{"formula": "VMoN", "sg": "I4_1md", "xc": "MACE-MPA-0 (machine-learned potential)", "unit-cell volume [Å³]": 134.5, "number of atoms in the cell": 12}
{"formula": "Mo2SSe3", "sg": "P3m1", "xc": "GFN1-xTB (tight binding)", "remark": "doubtful: it relaxed to a cell whose proportions differ from the given one's by over 8%", "unit-cell volume [Å³]": 117.6, "number of formula units Z": 1}
{"formula": "Pb3Zn2STe4", "sg": "R3m", "xc": "PET-MAD-S 1.6 (machine-learned potential)", "unit-cell volume (hexagonal axes) [Å³]": 918.7, "number of formula units Z": 3}
{"formula": "ZnTa3Se6", "sg": "P6_322", "xc": "r2SCAN", "unit-cell volume (Z = 2) [Å³]": 411.8}
{"formula": "Sn3S2Se4", "sg": "C2/m", "xc": "PBE+D3(BJ)", "unit-cell volume [Å³]": 443.0, "number of formula units Z": 2}
{"formula": "Co2MnSn", "sg": "P4/mmm", "xc": "r2SCAN", "unit-cell volume (4 atoms) [Å³]": 53.16, "volume per atom [Å³]": 13.29}
{"formula": "VZn3", "sg": "Pm-3m", "xc": "r2SCAN", "unit-cell volume [Å³]": 54.00, "number of atoms in the cell": 4}
{"formula": "cubic ReO3", "sg": "Pm-3m", "xc": "r2SCAN", "unit-cell volume [Å³]": 53.36, "number of formula units Z": 1}
{"formula": "ZrO2", "sg": "P42/nmc", "xc": "RPBE", "unit-cell volume (6 atoms) [Å³]": 71.33}
{"formula": "GeTi3O8", "sg": "Immm", "xc": "PBEsol", "unit-cell volume (Z = 2) [Å³]": 244.3, "volume per atom [Å³]": 10.18}
{"formula": "TiRhIr", "sg": "Pnma", "xc": "r2SCAN", "unit-cell volume (Z = 4) [Å³]": 172.7}
{"formula": "LaMn6GeO12", "sg": "P-1", "xc": "r2SCAN", "unit-cell volume (Z = 1) [Å³]": 208.4}